DFT results

Pa4TiMo (P6/mmm)
functional: PBEsol
ρ: 14.62 g/cc
DOS(EF): 1.00 per eV per atom

NaZnSnBi (P212121)
functional: r2SCAN
ρ: 6.15 g/cc
decomposition energy ΔEd (compound minus competing phases): 44 meV per atom
energy of cohesion: 2.19 eV atom⁻¹

amorphous Cu70Zr30
functional: r2SCAN
remark: a learned potential made the glass
mass density: 7.954 g/cc
energy of formation: -0.074 eV atom⁻¹

TiTa6V12WS38 (P1)
functional: r2SCAN
ρ: 4.65 g/cc
decomposition energy ΔEd (compound minus competing phases): 16 meV per atom
energy of cohesion: 5.09 eV atom⁻¹
DOS(EF): 0.05 per eV per atom

monoclinic Zn2CdTe3 (Cc, no. 9)
functional: r2SCAN+rVV10
ρ: 5.75 g/cc
decomposition energy ΔEd (compound minus competing phases): 5 meV per atom
energy of cohesion: 2.56 eV atom⁻¹

triclinic Co7K5O12 (P1, no. 1)
functional: r2SCAN+U
ρ: 3.78 g/cc

Sc2HfN (R-3m)
functional: r2SCAN
ρ: 6.71 g/cc
decomposition energy ΔEd (compound minus competing phases): 111 meV per atom
energy of cohesion: 5.79 eV atom⁻¹
DOS(EF): 0.82 per eV per atom

tetragonal Cu3O (P42/nnm, no. 134)
functional: r2SCAN
ρ: 7.10 g/cc
decomposition energy ΔEd (compound minus competing phases): 105 meV per atom
energy of cohesion: 3.91 eV atom⁻¹

TiAu2 (I4/mmm)
functional: r2SCAN
ρ: 14.48 g/cc
decomposition energy ΔEd (compound minus competing phases): -61 meV per atom
energy of cohesion: 4.30 eV atom⁻¹
DOS(EF): 0.41 per eV per atom

amorphous Hf0.6Zr0.28Si0.12Ox
functional: r2SCAN+rVV10
remark: a learned potential made the glass
mass density: 7.63 g/cc

trigonal MoYS3 (P-31m, no. 162)
functional: r2SCAN
ρ: 3.63 g/cc
decomposition energy ΔEd (compound minus competing phases): 304 meV per atom
energy of cohesion: 5.06 eV atom⁻¹

monoclinic VRuO5 (P21/c, no. 14)
functional: r2SCAN+rVV10
ρ: 5.34 g/cc
decomposition energy ΔEd (compound minus competing phases): 21 meV per atom
energy of cohesion: 5.47 eV atom⁻¹

tetragonal Ni3PtFe2Co4 (P4mm, no. 99)
functional: PBEsol
ρ: 10.68 g/cc
average distance from each atom to its closest neighbor: 2.413 Å
length of lattice vector a: 2.844 Å
c-axis lattice parameter: 13.81 Å
average distance from the Co site to its first coordination shell: 2.549 Å

rhombohedral Al12Fe7WSi10 (R3, no. 146)
functional: r2SCAN
ρ: 4.79 g/cc
decomposition energy ΔEd (compound minus competing phases): 249 meV per atom
energy of cohesion: 4.35 eV atom⁻¹
DOS(EF): 0.12 per eV per atom

amorphous Se0.43As0.32Te0.25
functional: r2SCAN+rVV10
remark: a learned potential made the glass
mass density: 4.835 g/cc
E: 16.536 GPa
average CN: 2.353
mean bond length ⟨d⟩: 2.518 Å
energy of formation: 0.017 eV atom⁻¹

amorphous Co0.71B0.22Ta0.07
functional: r2SCAN
remark: a learned potential made the glass
mass density: 9.369 g/cc
average CN: 12.2
mean bond length ⟨d⟩: 2.428 Å
energy of formation: -0.00539 eV atom⁻¹

defect chalcopyrite Ga2ZnTe4 (I-4, no. 82)
functional: r2SCAN+rVV10
ρ: 5.64 g/cc
decomposition energy ΔEd (compound minus competing phases): -17 meV per atom
energy of cohesion: 2.98 eV atom⁻¹
expt.: density = 5.67 g/cm³ (defect chalcopyrite, structure assignment uncertain)

C20H28CoNa2O26 (P-1)
functional: r2SCAN+U+rVV10
ρ: 1.85 g/cc

NbGe (P63/mmc)
functional: r2SCAN
ρ: 7.598 g/cc
average distance from each atom to its closest neighbor: 2.639 Å
length of lattice vector a: 3.910 Å
c-axis lattice parameter: 5.465 Å
average of the 6 shortest interatomic distances from the Nb site: 2.639 Å

monoclinic CeRb2P2S7 (C2, no. 5)
functional: r2SCAN+rVV10
ρ: 2.97 g/cc

amorphous Hf0.46La0.39Ta0.15O1.88
functional: r2SCAN+rVV10
remark: a learned potential made the glass
mass density: 7.912 g/cc
E: 106.242 GPa
avg. CN of cations: 6.551
mean bond length ⟨d⟩: 2.263 Å
energy of formation: -3.665 eV atom⁻¹

tetragonal CuNiSc6 (I4/mmm, no. 139)
functional: r2SCAN
ρ: 3.91 g/cc

rhombohedral PtFe2Mn (R-3m, no. 166)
functional: r2SCAN
remark: not the ground state
ρ: 10.99 g/cc
average distance from each atom to its closest neighbor: 2.655 Å
length of lattice vector a: 2.701 Å
c-axis lattice parameter: 25.96 Å
average of the 12 shortest interatomic distances from the Pt site: 2.696 Å

hexagonal MoFeN2 (P63/mmc, no. 194)
functional: r2SCAN
ρ: 7.69 g/cc